Simulation summary

DFT-r2SCAN run on ordered Mg0.75Zn0.25O (R-3m) finished: isochoric specific heat capacity (298 K) = 0.753 J/g·K
DFT-r2SCAN run on silver(I) selenate (Fddd) finished: isochoric specific heat capacity (298 K) = 0.390 J/g·K
DFT-r2SCAN run on AuO4Sb (Cc) finished: isochoric specific heat capacity (298 K) = 0.295 J/g·K
r2SCAN+rVV10 run on KNdS2 (R-3m) finished: isochoric specific heat capacity (298 K) = 0.380 J/g·K